crystal; functional; remark; result; experimental value
SrZrO3(010) (Pnma)/PbS(100) (Fm-3m) heterojunction; r²SCAN+rVV10 with HSE06 band edges; -; valence offset (film less substrate) -2.96 eV; -
Ga2O3(01-12) (R-3c)/TeO3(01-12) (R-3c) heterojunction, fit 2; r²SCAN+rVV10 with HSE06 band edges; -; "valence offset (film less substrate) 0.856 eV; conduction offset (film less substrate) 2.34 eV"; -
Fm-3m NaBr(100) on Fd-3m Ge(100), fit 4; r²SCAN+rVV10 with HSE06 band edges; -; "valence offset (film less substrate) -3.53 eV; conduction offset (film less substrate) 1.13 eV"; -
GaN(111)B (F-43m)/SiC(111)A (F-43m) heterojunction, fit 4; r²SCAN+rVV10 with dielectric-dependent hybrid r²SCAN band edges; not checked against measurements; "valence offset (film less substrate) -1.45 eV; conduction offset (film less substrate) -0.55 eV"; "the interface of GaN with SiC: valence band offset 0.48 eV (in size, (0001) face, type II, capacitance-voltage); the interface of SiC with GaN: conduction band offset 0.62 eV (in size, on 6H-SiC, type-II)"
LaOCl(001) (P4/nmm)/Cu2O(110) (Pn-3m) heterojunction; r²SCAN+rVV10 with HSE06 band edges; -; "valence offset (film less substrate) -3.89 eV; conduction offset (film less substrate) -0.244 eV"; -
TiO2(100) (P4_2/mnm)/RuSi(100) (P2_13) heterojunction; r²SCAN+rVV10 with HSE06 band edges; -; "valence offset (film less substrate) -2.64 eV; conduction offset (film less substrate) 0.04 eV"; -
MgI2(0001) (P-3m1)/RbHoSe2(11-20) (R-3m) heterojunction, fit 2; r²SCAN+rVV10 with HSE06 band edges; 4f levels left out; "valence offset (film less substrate) -1.74 eV; conduction offset (film less substrate) -0.166 eV"; -
InGaN2(100) (Pmc2_1) [wurtzite (11-20)]/Ca3WO6(001) (P2_1/c) heterojunction; r²SCAN+rVV10 with HSE06 band edges; -; "valence offset (film less substrate) 2.53 eV; conduction offset (film less substrate) -0.49 eV"; -
CuGaSe2(110) (I-42d)/ZnSe(110) (F-43m) heterojunction; r²SCAN+rVV10 with HSE06 band edges; -; "valence offset (film less substrate) 0.729 eV; conduction offset (film less substrate) -0.249 eV"; the interface of ZnSe with CuGaSe2: valence band offset 0.6 eV (in size, core-level XPS)
K2PtS2(011) (Immm)/La2O3(01-11) (P-3m1) heterojunction; r²SCAN+rVV10 with HSE06 band edges; -; "valence offset (film less substrate) 1.76 eV; conduction offset (film less substrate) -1.11 eV"; -
AgGaS2(101) (I-42d)/ZnSiAs2(101) (I-42d) heterojunction; r²SCAN+rVV10; this method missed its lab check; "valence offset (film less substrate) -1.22 eV; conduction offset (film less substrate) -0.97 eV"; -
F-43m ZnTe(110) on R-3 Ba2BiSbO6(10-14); r²SCAN+rVV10 with HSE06 band edges; -; "valence offset (film less substrate) 1.71 eV; conduction offset (film less substrate) 1.04 eV"; -